Simulation summary

With r2SCAN, we obtain for HfZr₃Co₈ (space group R3m) a Hf 5d projected DOS at the Fermi level (states/eV per Hf atom) of 0.52, a Zr 4d projected DOS at the Fermi level (states/eV per Zr atom) of 0.62 and a Co 3d projected DOS at the Fermi level (states/eV per Co atom) of 0.39.

With PBEsol, we obtain for double perovskite Ba₂ErBiO₆ (at the lattice parameters of Ba₂ErSbO₆) a total magnetic moment per atom of 0.3 μ_B/atom.

Calculations on MgBeGe₂P₄ (space group I4̄) with r2SCAN yield a volume per atom of 20 Å^3/atom.

With HSE06, we obtain for Gd replacing Bi (Gd_Bi) in Bi₂Si₃O₉ (space group P6₃/m) (1-in-4 replacement) a substitution energy of -5.8 eV.